First-principles data

ErNiB4 (space group Pbam)
functional: DFT-r2SCAN
unscreened plasma energy of free electrons: 3.29 eV
least unscreened plasma energy over polarisations: 2.30 eV
lowest plasmon: 19.83 eV
sunlight absorbed by an opaque piece: 52 %
daylight through a 10 nm film: 38 %
width of hyperbolic range: 0.00 eV

FeNi4Ir (space group Cmmm)
functional: DFT-r2SCAN
unscreened plasma energy of free electrons: 4.88 eV
least unscreened plasma energy over polarisations: 4.56 eV
plasmonic quality −ε1/ε2 at 633 nm: 0.38
sunlight absorbed by an opaque piece: 30 %
daylight through a 10 nm film: 16 %
width of hyperbolic range: 0.00 eV

As<sub>3</sub>BaZnZr (space group P2<sub>1</sub>/m, monoclinic)
functional: r2SCAN+rVV10
unscreened plasma energy of free electrons: 2.60 eV
least unscreened plasma energy over polarisations: 1.40 eV
lowest plasmon: 12.12 eV
sunlight absorbed by an opaque piece: 59 %
daylight through a 10 nm film: 50 %
width of hyperbolic range: 0.00 eV

Ir<sub>4</sub>Sc<sub>5</sub>Sn (space group P4/mmm, tetragonal)
functional: DFT-r2SCAN
unscreened plasma energy of free electrons: 3.76 eV
least unscreened plasma energy over polarisations: 3.67 eV
lowest plasmon: 12.83 eV
plasmonic quality −ε1/ε2 at 633 nm: 0.38
sunlight absorbed by an opaque piece: 41 %
daylight through a 10 nm film: 29 %

Cu<sub>2</sub>RhZn<sub>6</sub> (space group C2/m, monoclinic)
functional: DFT-r2SCAN
unscreened plasma energy of free electrons: 6.52 eV
least unscreened plasma energy over polarisations: 5.88 eV
lowest plasmon: 12.85 eV
plasmonic quality −ε1/ε2 at 633 nm: 0.35
sunlight absorbed by an opaque piece: 29 %
daylight through a 10 nm film: 22 %

AgCu<sub>3</sub> (space group P2<sub>1</sub>/m, monoclinic)
functional: DFT-r2SCAN
unscreened plasma energy of free electrons: 8.12 eV
least unscreened plasma energy over polarisations: 8.03 eV
plasmonic quality −ε1/ε2 at 633 nm: 1.5
sunlight absorbed by an opaque piece: 19 %
daylight through a 10 nm film: 41 %
width of hyperbolic range: 0.00 eV

La<sub>4</sub>SbSnTe<sub>2</sub> (space group P2/m, monoclinic)
functional: r2SCAN+rVV10
unscreened plasma energy of free electrons: 3.03 eV
lowest plasmon: 0.79 eV
width of clear window above plasmon: 0.00 eV
sunlight absorbed by an opaque piece: 65 %
daylight through a 10 nm film: 41 %
width of hyperbolic range: 0.00 eV

Ag<sub>7</sub>Al<sub>2</sub> (space group P-3m1, trigonal)
functional: DFT-r2SCAN
unscreened plasma energy of free electrons: 8.54 eV
least unscreened plasma energy over polarisations: 8.16 eV
plasmonic quality −ε1/ε2 at 633 nm: 8.0
sunlight absorbed by an opaque piece: 17 %
daylight through a 10 nm film: 66 %
width of hyperbolic range: 0.00 eV